formula, theory, remark, result, experiment
I-4 Zr3Te(110) on Fd-3m Mg2GeO4(110), r²SCAN+rVV10 with HSE06 band edges, this method failed a lab check: a barrier's change between two metals on one substrate, barrier height ΦBn 0.59 eV; barrier height ΦBp 4.66 eV, -
Au(111) on WO3(001) (monoclinic tungsten trioxide structure), r²SCAN+rVV10 with HSE06 band edges, -, barrier height ΦBn 0.49 eV, -
Ni₃Si on F-terminated diamond(001), r²SCAN with HSE06 band edges, this method failed its lab check, barrier height ΦBn 1.33 eV; barrier height ΦBp 3.97 eV, -
Ni on Ge(111), r²SCAN with HSE06 band edges, -, barrier height ΦBn 0.729 eV; barrier height ΦBp -0.0768 eV, Ni on Ge: Schottky barrier for electrons = 0.49 eV (300 K)